{"formula": "C18H12N6NiS4", "sg": "P-1", "xc": "HISS", "computed energy gap [eV]": 2.4}
{"formula": "Fe3Se", "sg": "Cmcm", "xc": "HSE", "computed energy gap [eV]": 0.0}